Simulation summary

Within PBEsol, rock-salt InAs is found to have a cell volume of 180.8 Å³, a number of formula units Z of 4 and a volume per atom of 22.61 Å³.
Within r2SCAN, MgLiCuSnSTe3 (P1) is found to have a unit cell volume of 227.3 Å³ and a number of formula units Z of 1.
Within LDA, C20H10N2 (P-1) is found to have a volume of the unit cell of 579.7 Å³, a number of atoms in the cell of 64 and a volume per atom of 9.058 Å³.
Within PBE, CdI2 (P-3m1) is found to have a unit-cell volume (3 atoms) of 126.7 Å³.